Computed values

Within r2SCAN, double perovskite Sr2DyRuO6 is found to have a C46 of 4.9 GPa.
perovskite SrIrO3 (#62) was studied in r2SCAN, where its C44 equals 57.1 GPa, its C55 equals 90.9 GPa and its C66 equals 67.3 GPa.
Within r2SCAN, Sc5Ge2Te2 (Cmce) is found to have a C11 of 139 GPa, a C12 of 41.6 GPa, a C13 of 42.9 GPa, a C22 of 145 GPa, a C23 of 22.1 GPa and a C33 of 144 GPa.
BaGe(AsO4)2 (C2/m) was studied in r2SCAN, where its C44 equals 42.8 GPa, its C55 equals 43.3 GPa, its C66 equals 48.7 GPa, its C15 equals -19.9 GPa, its C25 equals -13.2 GPa and its C35 equals -17.8 GPa.
Sr2InTaO6 (C2/m) was studied in r2SCAN, where its C44 equals 55.3 GPa, its C55 equals 85.4 GPa, its C66 equals 58.5 GPa, its C15 equals -2.8 GPa, its C25 equals -10.1 GPa and its C35 equals -14.9 GPa.
Ta2Nb3W3 (#71) was studied in r2SCAN, where its C11 equals 353 GPa, its C12 equals 154 GPa, its C13 equals 175 GPa, its C22 equals 317 GPa, its C23 equals 189 GPa and its C33 equals 339 GPa.
SrPd(PO4)2 (#15) was studied in r2SCAN, where its C44 equals 59.2 GPa, its C55 equals 36.9 GPa, its C66 equals 52.4 GPa, its C15 equals 13.5 GPa, its C25 equals 11.6 GPa and its C35 equals 11.7 GPa.
Within r2SCAN, orthorhombic yttrium fluoride is found to have a C44 of 61.4 GPa, a C55 of 68.2 GPa and a C66 of 62.1 GPa.
Within r2SCAN, Mg2V2O7 (C2/c) is found to have a C44 of 57.3 GPa, a C55 of 39.2 GPa, a C66 of 29.8 GPa, a C15 of -8.2 GPa, a C25 of -6.0 GPa and a C35 of -19.4 GPa.
La2GaSn (Amm2) was studied in r2SCAN, where its C44 equals 28.2 GPa, its C55 equals 26.3 GPa and its C66 equals 60.8 GPa.
Within r2SCAN, MgRh6Ge4 (P-6m2) is found to have a C11 of 276 GPa, a C12 of 150 GPa, a C13 of 157 GPa, a C33 of 238 GPa and a C44 of 84.8 GPa.
Within r2SCAN+rVV10, Ca2HfZrSb4 (#10) is found to have a C44 of 51.4 GPa, a C55 of 51.2 GPa, a C66 of 37.8 GPa, a C15 of -21.0 GPa, a C25 of 21.3 GPa and a C35 of 0.0 GPa.
Pt8In2As (#123) was studied in r2SCAN, where its C11 equals 280 GPa, its C12 equals 189 GPa, its C13 equals 175 GPa, its C33 equals 282 GPa, its C44 equals 75.3 GPa and its C66 equals 96.1 GPa.
BaBi6O4(AsO4)4 (#2) was studied in r2SCAN, where its C24 equals -6.7 GPa, its C25 equals 2.1 GPa, its C26 equals -4.2 GPa, its C34 equals -3.2 GPa, its C35 equals -3.3 GPa and its C36 equals 4.7 GPa.
Within r2SCAN, Ta3PdCu (#107) is found to have a C11 of 269 GPa, a C12 of 190 GPa, a C13 of 160 GPa, a C33 of 309 GPa, a C44 of 96.3 GPa and a C66 of 109 GPa.
Within r2SCAN, Ca2Pt4GaAl3 (#115) (remark: elastically unstable) is found to have a C11 of 126 GPa, a C12 of 80.5 GPa, a C13 of 117 GPa, a C33 of 145 GPa, a C44 of 34.1 GPa and a C66 of -17.3 GPa.
Within r2SCAN+rVV10, C24H24I2S2Si2 (#2) is found to have a C24 of -0.7 GPa, a C25 of 0.1 GPa, a C26 of -0.4 GPa, a C34 of -3.6 GPa, a C35 of -0.2 GPa and a C36 of -2.0 GPa.
Within r2SCAN, weberite-type Sm3TaO7 (#20) is found to have a C44 of 106 GPa, a C55 of 87.1 GPa and a C66 of 76.0 GPa.
Within r2SCAN, Ca2Pt2Cu (#71) is found to have a C44 of 26.2 GPa, a C55 of 26.1 GPa and a C66 of 52.9 GPa.
Within r2SCAN+rVV10, Ba6IrO2 (#15) is found to have a C11 of 14.4 GPa, a C12 of 5.6 GPa, a C13 of 5.6 GPa, a C22 of 23.7 GPa, a C23 of 10.1 GPa and a C33 of 21.2 GPa.
CrMoO4 (#109) was studied in r2SCAN+U and HSE06, where its C11 equals 458 GPa, its C12 equals 47.2 GPa, its C13 equals 160 GPa, its C33 equals 402 GPa, its C44 equals 126 GPa and its C66 equals 52.6 GPa.
Within r2SCAN, mercury tungstate (HgWO4) (#15) is found to have a C46 of -10.0 GPa.
BaMnF6 (#148) was studied in r2SCAN+U, where its C11 equals 44.8 GPa, its C12 equals 17.7 GPa, its C13 equals 10.6 GPa, its C33 equals 50.7 GPa, its C44 equals 14.7 GPa and its C14 equals -3.4 GPa.
(H3O)Na3(UO2)2(SeO3)4·H2O (P-1) was studied in r2SCAN+rVV10, where its C24 equals 1.5 GPa, its C25 equals -1.3 GPa, its C26 equals -2.0 GPa, its C34 equals 5.8 GPa, its C35 equals 2.7 GPa and its C36 equals -3.7 GPa.